- AlSI (P2/c): DFT (r2SCAN) cell volume V (12 atoms) 430.9 Å³
- clinoenstatite (MgSiO₃): rigid-ion Morse (force field) unit-cell volume 429.6 Å³, number of formula units Z 8, volume per atom 10.74 Å³
- KNaY₄Cu₂S₈ (Amm2, orthorhombic): PET-OMAD-S (machine-learned potential) volume of the conventional unit cell (32 atoms) 685.9 Å³, volume per atom 21.43 Å³
- LaOH (Fddd, orthorhombic): PET-MAD-S 1.6 (machine-learned potential) volume of the unit cell 828.4 Å³, number of atoms in the cell 48
- BaZrS3 (R-3c): MACE-MPA-0 (machine-learned potential) conventional cell volume (hexagonal axes, Z = 6) 764.2 Å³, volume per atom 25.47 Å³
- LiHfPtIn (F-43m): DFT (r2SCAN) conventional cell volume 270.9 Å³, number of formula units Z 4
- SnGe6 (R-3): r2SCAN+rVV10 unit cell volume (hexagonal axes) 1014 Å³, number of formula units Z 6
- Al₆Co₂Ni (P3̄1m, trigonal): DFT (PBEsol) unit-cell volume 120.5 Å³, number of atoms in the cell 9
- AgCu₂PdF₈ (C2/m, monoclinic): r2SCAN+U unit cell volume 310.1 Å³, number of atoms in the cell 24
- Ga2Al3N3P2 (R3m): MS0 volume of the conventional unit cell (hexagonal axes, 30 atoms) 427.1 Å³
- ZnGa2GeAs4 (I-42m): DFT (r2SCAN) cell volume V 362.2 Å³, number of formula units Z 2
- AlV₂O₄ (I4̄m2, tetragonal): hybrid DFT (HSE06) unit cell volume 279.7 Å³, number of atoms in the cell 28, volume per atom 9.990 Å³